Au5Bi2Ge in Cm by r²SCAN → CIELAB lightness L* 85, CIELAB red-green coordinate a* -1, CIELAB yellow-blue coordinate b* 2, CIELAB chroma 3
Ge4NbV in C2/m by r²SCAN → CIELAB lightness L* 79, CIELAB red-green coordinate a* -2, CIELAB yellow-blue coordinate b* -1, CIELAB chroma 2
ordered Ag2Te0.5Se2.5 in I4/m by r²SCAN → CIELAB lightness L* 81, CIELAB red-green coordinate a* -2, CIELAB yellow-blue coordinate b* 6, CIELAB chroma 6
Gd2Ni7 in R-3m by r²SCAN → CIELAB lightness L* 82, CIELAB red-green coordinate a* 0.00, CIELAB yellow-blue coordinate b* 4, CIELAB chroma 4